{"formula": "hexagonal W2Fe3Ge", "sg": "P6_3/mmc, hexagonal", "xc": "r²SCAN with spin-orbit coupling, self-consistent", "magnetic anisotropy constant K (r²SCAN, self-consistent) [MJ/m³]": -15.20, "self-consistent r2SCAN magnetic anisotropy energy per magnetic atom [meV]": -2.453}